Simulation summary

monoclinic LaNiGa (space group P21/c, #14); DFT-r2SCAN; avg. Bader charge (La): 1.32 e; avg. Bader charge (Ni): -0.83 e; avg. Bader charge (Ga): -0.49 e
orthorhombic CePtAl (space group Pnma, #62); DFT-r2SCAN; avg. Bader charge (Ce): 1.42 e; avg. Bader charge (Pt): -2.77 e; avg. Bader charge (Al): 1.35 e
orthorhombic La3Au5 (space group Fdd2, #43); DFT-r2SCAN; avg. Bader charge (La): 1.62 e; avg. Bader charge (Au): -0.97 e
orthorhombic BaTi3Nb4O17 (space group Cmcm, #63); DFT-r2SCAN; avg. Bader charge (Ba): 1.70 e; avg. Bader charge (Ti): 2.36 e; avg. Bader charge (Nb): 2.90 e; avg. Bader charge (O): -1.20 e
cubic PaIrSn (space group F-43m, #216); DFT-r2SCAN; avg. Bader charge (Pa): 1.71 e; avg. Bader charge (Ir): -1.75 e; avg. Bader charge (Sn): 0.04 e
trigonal KLiPtCl6 (space group P312, #149); r²SCAN+rVV10; avg. Bader charge (K): 0.88 e; avg. Bader charge (Li): 0.91 e; avg. Bader charge (Pt): 1.10 e; avg. Bader charge (Cl): -0.48 e
orthorhombic BaCuSi2 (space group Pmmn, #59); DFT-r2SCAN; avg. Bader charge (Ba): 1.16 e; avg. Bader charge (Cu): -0.40 e; avg. Bader charge (Si): -0.38 e
hexagonal Hf3Zr3MnTe2 (space group P-62m, #189); DFT-r2SCAN; avg. Bader charge (Hf): 0.77 e; avg. Bader charge (Zr): 1.00 e; avg. Bader charge (Mn): -1.88 e; avg. Bader charge (Te): -1.71 e
trigonal Fr2CeF6 (space group P-3m1, #164); r²SCAN+U; avg. Bader charge (Fr): 0.95 e; avg. Bader charge (Ce): 2.62 e; avg. Bader charge (F): -0.75 e
tetragonal LaMn4Si2 (space group P42/mnm, #136); DFT-r2SCAN; avg. Bader charge (La): 1.42 e; avg. Bader charge (Mn): 0.27 e; avg. Bader charge (Si): -1.25 e
tetragonal Mg2Bi (space group P4/nmm, #129); r²SCAN+rVV10; avg. Bader charge (Mg): 1.33 e; avg. Bader charge (Bi): -2.65 e
rhombohedral Y8As3TeSe4 (space group R-3m, #166); r²SCAN+rVV10; avg. Bader charge (Y): 1.73 e; avg. Bader charge (As): -2.00 e; avg. Bader charge (Te): -1.49 e; avg. Bader charge (Se): -1.59 e